When SrCaW2O8 (space group P2) is calculated with PET-OMat-S+D3(BJ) (machine-learned potential), the unit cell volume is 165.7 Å³ and the number of formula units Z is 1.
When YCu2ScTe4 (space group P2/m, #10) is calculated with PBE0, the cell volume V (8 atoms) is 220.8 Å³.
We ran DFT-r2SCAN on BaPbTi2O6 (space group P4mm) and found that its cell volume V (Z = 1) is 129.9 Å³.
When SnSe (space group P4/nmm, #129) is calculated with r²SCAN+rVV10, the cell volume V is 111.5 Å³ and the number of atoms in the cell is 4.
When Zn5SeTe4 (space group Imm2) is calculated with Stillinger-Weber (force field), the unit-cell volume is 544.0 Å³ and the number of atoms in the cell is 20.
When PtIrAl2 (space group I-4m2) is calculated with MS-PBEl, the conventional cell volume (8 atoms) is 113.1 Å³.
We ran DFT-r2SCAN on Nb3S4 (space group Pmma, #51) and found that its volume of the conventional unit cell is 248.2 Å³ and its number of atoms in the cell is 14.
We ran r²SCAN+rVV10 on GaSi2As (space group R3m, #160) and found that its conventional cell volume (hexagonal axes, 12 atoms) is 254.8 Å³ and its volume per atom is 21.23 Å³.